Formula; Space group; Functional; Result
ordered Ge0.75Si0.25; #115; vdW-DF; "volume of the conventional unit cell 98.17 Å³; number of atoms in the cell 4; volume per atom 24.54 Å³"
Cu5AgAl6Si11P20Se4; #1; DFT-HSE06; volume of the conventional unit cell (Z = 1) 908.5 Å³